First-principles data

a learned potential, quasi-harmonic to first order, on a structure that the potential relaxed and DFT didn't gives Br12Li4MnZr2 in Cmmm, no. 65 an average linear thermal expansion coefficient at room temperature (machine-learning potential) of 33.4 ppm/°C, a mean Grüneisen constant at room temperature using a machine-learned force field of 1.59, a thermal pressure coefficient at room temperature from a machine-learning potential of 2.51 MPa/K, an a-axis CTE at room temperature (MLIP) of 26.4 ppm/°C, a coefficient of thermal expansion in the b direction at room temperature calculated with a machine learning interatomic potential of 52.1 ppm/°C and a thermal expansion coefficient along the c axis at room temperature from a machine-learned potential of 21.7 ppm/°C.

a learned potential, quasi-harmonic to first order, on a structure that the potential relaxed and DFT didn't predicts that Cu2MgPr in P63/mmc, no. 194 has an average linear thermal expansion coefficient at room temperature (machine-learning potential) of 15.9 ppm/°C, a mean Grüneisen constant at room temperature using a machine-learned force field of 1.56, a thermal pressure coefficient at room temperature from a machine-learning potential of 3.16 MPa/K, an a-axis CTE at room temperature (MLIP) of 20.5 ppm/°C, a coefficient of thermal expansion in the b direction at room temperature calculated with a machine learning interatomic potential of 20.5 ppm/°C and a thermal expansion coefficient along the c axis at room temperature from a machine-learned potential of 6.7 ppm/°C.

PET-OMAD, quasi-harmonic to first order (on a structure that the potential relaxed and DFT didn't) predicts that CuIn2NaS4 in I-4, no. 82 has an average linear thermal expansion coefficient at room temperature (machine-learning potential) of 7.6 ppm/°C, an average linear CTE (300–1000 K, MLIP) of 8.5 ppm/°C, a mean Grüneisen constant at room temperature using a machine-learned force field of 0.72, an a-axis CTE at room temperature (MLIP) of 14.1 ppm/°C, a coefficient of thermal expansion in the b direction at room temperature calculated with a machine learning interatomic potential of 14.1 ppm/°C and a thermal expansion coefficient along the c axis at room temperature from a machine-learned potential of -5.5 ppm/°C.

a learned potential, quasi-harmonic to first order, on a structure that the potential relaxed and DFT didn't gives F6Ge2Mg in P21/c, no. 14 an average linear thermal expansion coefficient at room temperature (machine-learning potential) of 26.3 ppm/°C, a mean Grüneisen constant at room temperature using a machine-learned force field of 0.52 and a thermal pressure coefficient at room temperature from a machine-learning potential of 0.99 MPa/K.

PET-OMat, quasi-harmonic to first order (on a structure that the potential relaxed and DFT didn't) gives Gd2IMn2 in P63/mmc, no. 194 an average linear thermal expansion coefficient at room temperature (machine-learning potential) of 19.7 ppm/°C, an a-axis CTE at room temperature (MLIP) of 16.0 ppm/°C, a coefficient of thermal expansion in the b direction at room temperature calculated with a machine learning interatomic potential of 16.0 ppm/°C and a thermal expansion coefficient along the c axis at room temperature from a machine-learned potential of 27.1 ppm/°C.

PET-OMat, quasi-harmonic to first order (on a structure that the potential relaxed and DFT didn't) predicts that Mg4NiO5 in R-3m, no. 166 has an average linear thermal expansion coefficient at room temperature (machine-learning potential) of 11.4 ppm/°C, an average linear CTE (300–1000 K, MLIP) of 13.6 ppm/°C, a mean Grüneisen constant at room temperature using a machine-learned force field of 1.58, an a-axis CTE at room temperature (MLIP) of 10.4 ppm/°C, a coefficient of thermal expansion in the b direction at room temperature calculated with a machine learning interatomic potential of 10.4 ppm/°C and a thermal expansion coefficient along the c axis at room temperature from a machine-learned potential of 13.3 ppm/°C.